Simulation summary

1. Li2Fe3VO8 (space group R-3m): r²SCAN+U in-plane (ab) hole effective mass 1.5 m_0, hole mass parallel to the c-axis 2.8 m_0
2. KAuI4 (space group P2_1/c): r²SCAN+rVV10 effective hole mass along a direction tilted 3° from the c axis 1.3 m_0, m_h* along b 1.8 m_0, hole effective mass at 3° from the normal to the bc plane 10 m_0
3. NH4BC4N4 (space group I4_1/a): r²SCAN+rVV10 in-plane (ab) hole effective mass 7.4 m_0, hole mass parallel to the c-axis 28 m_0
4. Mg4Mn9O13 (space group R3m): r²SCAN+U in-plane (ab) hole effective mass 2.7 m_0
5. KBaMoF6 (space group P-31c): r²SCAN+U in-plane (ab) hole effective mass 42 m_0
6. Fe(SeO4)F (space group C2/c): r²SCAN+U hole effective mass at 11° from the normal to the bc plane 1.6 m_0, m_h* along b 4.1 m_0, effective hole mass along a direction tilted 11° from the c axis 17 m_0
7. Na4Dy3ScTe8 (space group R-3m): r²SCAN+rVV10 in-plane (ab) hole effective mass 0.34 m_0, hole mass parallel to the c-axis 2.5 m_0
8. Cs2Cu2HfS4 (space group C2/m): r²SCAN m_h* along b 0.42 m_0, hole effective mass along a 1.3 m_0